Computed values

Formula & Space group & Method & Result \\
\hline
Sb4O7 & P-1 & r²SCAN & bulk modulus B 51 GPa \\
FeZnGe4 & No. 140 & r²SCAN with spin–orbit coupling & magnetocrystalline anisotropy K 0.15 MJ/m³; anisotropy energy E_ani 0.085 meV per magnetic atom \\